DFT results

Mo3SnN (Pm-3m) by DFT (r2SCAN) -> ε″ (interband, 0.5 eV) 105, ε″ (interband, 0.75 eV) 54, ε″ (interband, 1 eV) 40, ε″ (interband, 1.25 eV) 39, ε″ (interband, 1.5 eV) 47, ε″ (interband, 2 eV) 34
In0.625Al0.0625Ga0.3125As0.625P0.375/InP heterojunction on InP(001) by HSE06 + spin-orbit coupling -> band offset CBM(second layer) − CBM(first layer) 0.147 eV, band offset VBM(first layer) − VBM(second layer) 0.284 eV, computed band gap of the first layer 0.953 eV, computed band gap of the second layer 1.384 eV
C8H15NO6 (P1) by r2SCAN+rVV10 -> energy separation between the two highest valence bands 0.05 eV
wurtzite copper hydride by r2SCAN+D4 -> modulus of elasticity in shear (isotropic) 36.8 GPa, isotropic Young's modulus 100 GPa, isotropic Poisson's ratio 0.361, elastic constant C11 168 GPa, elastic constant C12 96.0 GPa, elastic constant C13 95.3 GPa